Q: What does r²SCAN+rVV10 give for BrCl₂In₃ [#63]?
A: The conventional cell volume (Z = 4) is 698.4 Å³.

Task: estimate the DFT-PBEsol result for InOY₂Zr [#123].
Answer: conventional cell volume (Z = 1) 99.64 Å³

Q: What does DFT-PBEsol give for AuNb₃ [#123]?
A: The cell volume V is 69.57 Å³, the number of formula units Z is 1 and the volume per atom is 17.39 Å³.

Q: What does DFT-PBE give for MnP-type palladium monosilicide [#62]?
A: The conventional cell volume (8 atoms) is 120.4 Å³.

Q: What does DFT-r2SCAN give for Hf₅La₂O₁₃ [#1]?
A: The volume of the conventional unit cell is 250.2 Å³ and the number of atoms in the cell is 20.

Q: What does PW91 give for CaI2 [Pnnm]?
A: The unit-cell volume (6 atoms) is 252.2 Å³ and the volume per atom is 42.03 Å³.

Q: What does r²SCAN+rVV10 give for Cs₂Cu₂Se₄Sn [#72]?
A: The unit-cell volume is 1016 Å³ and the number of formula units Z is 4.

Q: What does DFT-r2SCAN give for BeCd₈S₄Te₆Zn [#6]?
A: The volume of the conventional unit cell is 583.2 Å³ and the number of atoms in the cell is 20.

Q: What does DFT-r2SCAN give for Al₂IrPt [#225]?
A: The unit cell volume is 223.3 Å³ and the number of formula units Z is 4.

Task: estimate the DFT-r2SCAN result for CsHgIrF6 [P312].
Answer: cell volume V 189.5 Å³ and number of atoms in the cell 9

Task: estimate the r²SCAN+rVV10 result for Cr₂PdSe₄ [#2].
Answer: unit cell volume (7 atoms) 138.0 Å³ and volume per atom 19.71 Å³

Q: What does DFT-PBEsol give for As₂CCa [#166]?
A: The volume of the unit cell (hexagonal axes, Z = 3) is 351.9 Å³ and the volume per atom is 29.32 Å³.

Task: estimate the DFT-r2SCAN result for AlB2-type chromium diboride [#191].
Answer: unit cell volume (Z = 1) 23.46 Å³ and volume per atom 7.820 Å³

Q: What does DFT-r2SCAN give for LaAgSb2 [P4/nmm]?
A: The volume of the conventional unit cell is 215.2 Å³ and the number of atoms in the cell is 8.

Task: estimate the DFT-PBEsol result for Al₇NiPt₂Ru₄ [#99].
Answer: conventional cell volume 185.6 Å³ and number of atoms in the cell 14

Q: What does DFT-PBEsol give for AsIn₆P₃Sb₂ [#156]?
A: The unit cell volume is 345.5 Å³, the number of atoms in the cell is 12 and the volume per atom is 28.79 Å³.

Q: What does r²SCAN+rVV10 give for BrHHfSe [#160]?
A: The cell volume V (hexagonal axes) is 224.4 Å³, the number of atoms in the cell is 12 and the volume per atom is 18.70 Å³.

Q: What does DFT-r2SCAN give for Cu2FeSnS4 [I-42m]?
A: The unit cell volume (Z = 2) is 315.4 Å³.

Task: estimate the MACE-MPA-0 (machine-learned potential) result for Co₁₀CuPd [#187].
Answer: unit cell volume (12 atoms) 137.7 Å³

Q: What does DFT-PBEsol give for CoPt₆W [#69]?
A: The cell volume (Z = 4) is 465.3 Å³.

Q: What does DFT-PBEsol give for CaLi₂O₄Pb [#121]?
A: The conventional cell volume is 196.1 Å³, the number of formula units Z is 2 and the volume per atom is 12.26 Å³.

Q: What does MACE-MPA-0 (machine-learned potential) give for As₂Ga₂InSb [#156]?
A: The unit-cell volume (6 atoms) is 167.3 Å³.

Q: What does DFT-PBEsol give for AsBaClMg [#129]?
A: The unit-cell volume (8 atoms) is 230.8 Å³.

Task: estimate the DFT-r2SCAN result for GaGeMn₂Ni₄ [#123].
Answer: cell volume V 96.08 Å³ and number of atoms in the cell 8

Q: What does DFT-PBE give for Cs2BiPO4 [C2]?
A: The volume of the unit cell is 382.5 Å³ and the number of formula units Z is 2.

Q: What does PET-OMat-S (machine-learned potential) give for GaSc₆Te₂ [#189]?
A: The cell volume V (9 atoms) is 203.9 Å³.

Task: estimate the PBE+D3(BJ) result for HfS₄Zr [#10].
Answer: unit-cell volume 129.9 Å³ and number of formula units Z 1

Task: estimate the DFT-r2SCAN result for CuRh₂Zr [#139].
Answer: unit cell volume 120.5 Å³, number of atoms in the cell 8 and volume per atom 15.06 Å³

Q: What does DFT-r2SCAN give for N₃ZnZr₄ [#194]?
A: The unit cell volume (Z = 2) is 226.1 Å³.

Task: estimate the DFT-PBEsol result for IrMnMoNi [#47] (remark: doubtful).
Answer: cell volume 50.72 Å³ and number of formula units Z 1

Q: What does mBEEF give for Cu₂GaLa [#194]?
A: The cell volume V (Z = 2) is 154.2 Å³ and the volume per atom is 19.27 Å³.

Q: What does SCAN give for AuCuO₄Rb₁₀Te₂ [#139]?
A: The unit cell volume is 1193 Å³ and the number of formula units Z is 2.